First-principles data

crystal  space group  case  theory  V/N [Å³ per atom]
In2Al3N5  No. 12  +1% biaxial strain in the (001) plane  r²SCAN  10.2